formula, symmetry, functional, result
In2NP, P-4m2, PET-MAD-S 1.6 (machine-learned potential), cell volume 160.6 Å³; number of formula units Z 2
Zr3Fe3BeSi2, "P-62m, hexagonal", r2SCAN, cell volume 137.0 Å³; number of atoms in the cell 9
Ba2CoZnO2S2, P3m1, r2SCAN, cell volume (Z = 1) 169.1 Å³
HfAl5, Cmmm, HSE06, cell volume (12 atoms) 202.9 Å³; volume per atom 16.91 Å³
BeCd2ZnTe4, R3m, r2SCAN, cell volume (hexagonal axes) 727.9 Å³; number of atoms in the cell 24; volume per atom 30.33 Å³
SiSb3, R-3m, PET-MAD-S 1.6 (machine-learned potential), "cell volume (hexagonal axes, Z = 6) 687.9 Å³"
Tm2C2Te, "C2/m, monoclinic", r2SCAN+rVV10, cell volume (Z = 2) 185.8 Å³; volume per atom 18.58 Å³
CuAl3As2Te2, "P-4m2, tetragonal", r2SCAN+rVV10, cell volume (Z = 1) 198.2 Å³
Ca3Cu2O5, "Immm, orthorhombic", SevenNet-l3i5 (machine-learned potential), cell volume (Z = 2) 250.1 Å³
Ba2InBiO6, R-3, WC, cell volume (hexagonal axes) 464.4 Å³; number of formula units Z 3
body-centered cubic niobium, -, LDA, cell volume (2 atoms) 34.38 Å³
Zr4Ti2MoBi, Amm2, HSE12s, cell volume 331.4 Å³; number of atoms in the cell 16